Simulation summary

[r2SCAN+U] AgCoIrF6 (P-31c, trigonal): electron band mass = 0.56 m0
[r2SCAN+rVV10] CeTeI (Pmmn, orthorhombic): electron band mass = 20.00 m0
[DFT-r2SCAN] Be4H7F (Pmn21, orthorhombic): electron band mass = 0.81 m0
[rev-vdW-DF2] rhombohedral chromium(III) chloride (R-3, rhombohedral) (remark: doubtful): electron band mass = 2.52 m0